| formula | space group | system | theory | remark | result |
|---|---|---|---|---|---|
| ordered Ba0.2Sr0.8TiO3 | #123 | - | r2SCAN + spin-orbit coupling | - | valence spin splitting 0.00 meV; valence spin splitting coefficient α 0.00 eV Å; conduction spin splitting 0.00 meV; conduction spin splitting coefficient α 0.00 eV Å |
| C6H18FeHgN4Sb2Se5 | #2 | - | r2SCAN+rVV10 | - | shear modulus 8.4 GPa; Young's modulus 21.8 GPa; Poisson ratio 0.29; density 3.77 g/cm³; hydrostatic bulk modulus 17.4 GPa; universal anisotropy index 1.0 |
| ordered GeSe0.75S0.25 | #8 | - | GGA-PBEsol | without LO-TO splitting | top optical phonon 311 cm⁻¹ |
| Fe2Rh5Zn | #139 | - | r²SCAN | - | energy of formation -0.15 eV per atom |
| CsMg4BiSb2 | #123 | - | r2SCAN+rVV10 | - | electrons per atom (filled shells, Sb 5s) 1.8; band centre from the valence band top (filled shells, Sb 5s) -8.47 eV; electrons per atom (filled shells, Sb 5p) 4.8; band centre from the valence band top (filled shells, Sb 5p) -1.39 eV |
| Sr3Cr2O8 | #166 | - | BLYP | - | spin moment of Cr 0.73 μB |
| Ag2Ga2SeS3 | C2 | N on Se's site, in the growth that favours it most | r2SCAN with HSE06 band edges | - | formation energy with Fermi level in mid gap 2.49 eV |
| InSe3 | P1 | Se vacancy, site 1a at 0.98 0.73 0.35, in the growth that favours it most | r2SCAN+rVV10 with HSE06 band edges | further charges may be stable | formation energy with Fermi level at valence band top (charge +2) 0.15 eV; formation energy with Fermi level at valence band top (charge +1) 0.24 eV; formation energy with Fermi level at valence band top (charge 0) 0.51 eV; formation energy with Fermi level at valence band top (charge -1) 1.80 eV; formation energy with Fermi level at valence band top (charge -3) 4.05 eV |
| BiVO(PO4) | P-1 | at 300 K | r2SCAN+U | - | frequency below which heat is carried (50%) 43 cm-1; frequency below which heat is carried (90%) 157 cm-1 |
| anatase TiO2 | I41/amd | Nb on Ti's site next to Y on Ti's site | r²SCAN | - | transition level above valence band (+1/0) 0.21 eV |
| CuAlSTe | #9 | (010) slab, 7.9 Å thick film | HSE03 | - | theoretical smallest direct gap 2.354 eV |
| ZrTeSe2S2 | #2 | - | rVV10 | - | mean electron mass 0.14 electron masses |
| Tb/CdZnTe2 (110) | - | - | r2SCAN with HSE06 band edges | this method failed a lab check: a barrier's change between two contacts on one III–V crystal; this method failed a lab check: a barrier's change between two nitrides or other such compounds on Si or Ge; 4f levels left out | electron barrier 0.13 eV; hole barrier 1.35 eV |
| C16H17ClN2O3 | #2 | - | r2SCAN+rVV10 | - | energy of formation -0.24 eV per atom |
| cubic Pd16S7 (110) on a cubic GaN (110) substrate | - | - | r2SCAN+rVV10 | - | shortest distance across 1.76 Å; interface dipole 0.05 eV |
| Sc4SiS2 | Cmcm | - | r²SCAN | - | bulk modulus 95 GPa |
| MgBeSi2N4 | #82 | - | r²SCAN | - | energy of formation -1.29 eV per atom |
| HfRuP | #62 | - | Eliashberg theory (on r2SCAN's linear response, with PBEsol's spin-orbit correction) | - | Sommerfeld coefficient γ in r2SCAN, with any correction for spin-orbit coupling 8.50 mJ/(mol K²); superconducting temperature by anisotropic Eliashberg theory in r2SCAN, with any correction for spin-orbit coupling 11.6 K; spread of the superconducting gap over the Fermi surface in r2SCAN, with any correction for spin-orbit coupling 21 %; London penetration depth without defects in r2SCAN, with any correction for spin-orbit coupling 101 nm |
| monolayer BiOI on NbC(100) | - | - | r2SCAN+rVV10 with HSE06 band edges | this method failed a lab check: a barrier's change between two contacts, against spectra | hole barrier 2.63 eV |
| Cs3Pu2ZrSe6 | C2/m | - | r2SCAN+rVV10 | - | resistivity times mean free path along worst axis 389 ×10⁻¹⁶ Ω m²; spin polarisation of current 100 % |
| Mg2YBiO6 | R3 | - | HSE | - | lattice constant a 5.389 Å; lattice constant c 14.46 Å; density 6.061 g/cm³; mean distance to the nearest neighbour 2.068 Å |
| lanthanum rhodate (LaRhO3) | #62 | - | r2SCANh, of the electrons alone, at long wavelengths | - | birefringence 0.043; refractive index 2.688 |
| HgAlSF | P3m1 | - | HSE06+D3 | - | lowest optical phonon at the zone centre (negative if imaginary) 21.78 cm⁻¹ |
| C12H16CuN4O4 | #14 | - | r2SCAN+rVV10 | - | field gradient Vzz (Cu) -14.9 ×10²¹ V/m²; field gradient's asymmetry (Cu) 0.14; quadrupole coupling size (Cu) 79.0 MHz; highest NQR line (Cu) 39.7 MHz |